Computed values

r²SCAN predicts that Hf4C3N (R-3m) has an electronic density of states N(EF) with SO coupling of 0.14 per eV per atom and a cohesive energy with SOC of 7.80 eV per atom.

r2SCAN+rVV10 gives Bi8Pt5I3 (C2/m) an ωp of 2.21 eV, an rms Fermi velocity ⟨v_F²⟩^(1/2) of 4.70 ×10⁵ m/s, a bulk resistivity × electron mean free path of 50.1 ×10⁻¹⁶ Ω m², a minimum plasma energy ħω_p of 1.21 eV, a largest principal value of ωp of 3.22 eV and a best-axis ρλ of 25.5 ×10⁻¹⁶ Ω m².

r2SCAN+rVV10 with HSE06 band edges gives nitrogen incorporated on the sulfur sublattice in 1T-hafnium(IV) sulfide an acceptor level (0/−1) above Ev of 0.03 eV and an acceptor level (0/−1) below Ec of 1.83 eV.

EAM (force field) predicts that Pd7Au3 (C2/m) (remark: without LO-TO splitting) has a highest-frequency Γ mode without LO–TO splitting of 186 cm-1.

r²SCAN gives Mn3CrP6O24 (R3) a distance between the nearest phosphorus and oxygen atoms of 1.52 Å, a distance between the nearest chromium and oxygen atoms of 1.79 Å and a distance between the nearest manganese and oxygen atoms of 1.85 Å.

r²SCAN predicts that Am2CN2Cl2 (C2/m) has an electron effective mass for density of states calculations of 0.91 mₑ, an effective density of states at the conduction band edge at 300 K of 2.2e+19 cm⁻³, an energy separation to the next conduction band of the same spin of 0.27 eV, an energy separation to the opposite-spin conduction band minimum of 0.42 eV, an effective mass (holes) of 2.9 mₑ and a hole density-of-states effective mass of 2.6 mₑ.

r2SCAN+rVV10 gives a (0 0 1)-oriented Sr5Sb3F surface (I4/mcm) (a half-occupied layer of SbF termination above 2 Sr, from the bulk band edges) a surface EA of 3.03 eV.

r²SCAN gives CuPrSe2 (P21/c) (remark: 4f levels left out) a formation energy relative to the convex hull of 0.0 meV atom⁻¹ and a calculated density of 6.58 g/cm³.

r2SCAN+rVV10 with HSE06 band edges predicts that I4/mmm TaNi2(001) on P63mc AlN(10-10) (remark: this method failed a lab check: a barrier's change between two metals on one substrate) has a Schottky barrier Φn of 2.96 eV and a Schottky barrier Φp of 2.69 eV.

r2SCAN+U gives a (0001)-oriented Cr2Al4O9 surface (P-3c1) (Al termination above 3 O, from the bulk band edges) a surface EA of 2.11 eV.

r²SCAN predicts that CoFe6Ge (R-3m) has an interband contribution to ε2 at 3 eV of 13 and an interband contribution to ε2 at 5 eV of 6.4.

Meep, on r2SCAN gives MgMnSi (P4/nmm) a wire-grid polarizer extinction ratio at 248 nm of 31.9 dB and a WGP transmittance at 248 nm of 46 %.

r²SCAN gives YAgGa3 (I-4m2) a L* (CIELAB colour) of 78, a colour parameter a* of -1, a CIELAB b* of -2 and a CIELAB chroma of 2.

r2SCAN+rVV10 with HSE06 band edges gives Se on Si's site in Ag2CdSiSe4 (I-42m) (in the growth that favours it most) (remark: further charges may be stable) a formation energy E_f of the defect with charge 0 for a Fermi level at the top of the valence band of 1.48 eV, a formation energy E_f of the defect with charge -1 for a Fermi level at the top of the valence band of 2.70 eV and a formation energy E_f of the defect with charge -2 for a Fermi level at the top of the valence band of 4.03 eV.

r2SCAN + SOC predicts that p-type conduction in BaP2 (P21/c) (remark: The undoped crystal's own electrons and holes change the coefficient by 10 μV/K or more up to 10¹⁸ per cm³ at 600 K and up to 10¹⁹ at 900 K, and the second set's often at heavier doping and lower temperature too. Those values hang on the gap, and on giving electrons and holes the same relaxation time. r2SCAN usually makes a gap too narrow. HSE06 gives these bands a gap of 1.12 eV) has a peak τ-scaled power factor σS²/τ at 300 K of 13 ×10¹⁰ W/(m K² s), a peak τ-scaled power factor σS²/τ at 600 K of 34 ×10¹⁰ W/(m K² s) and a peak τ-scaled power factor σS²/τ at 900 K of 49 ×10¹⁰ W/(m K² s).

r²SCAN predicts that Al (Fm-3m) has an average Bader charge of Al of 0.00 e.